Computed values

LiRhSe2 (P-3m1), at 4 gigapascals by r²SCAN -> C33 86.18 GPa, C44 43.41 GPa, Poisson's ratio ν_H in the Hill approximation 0.277, longitudinal sound speed in the polycrystalline material 4.618 km s⁻¹, S-wave velocity of the polycrystalline material 2.563 km s⁻¹, Debye temperature from elastic constants 329.7 K
Pt2ZrS4Te2 (P3m1) by r2SCAN+rVV10 -> C33 31.45 GPa, C44 19.03 GPa, Poisson's ratio ν_H in the Hill approximation 0.217